Computed values

Compound	Space group	Theory	Frequency of the highest polar LO mode [cm⁻¹]
Y6FeSi2S14	P3	r2SCAN and HSE06	578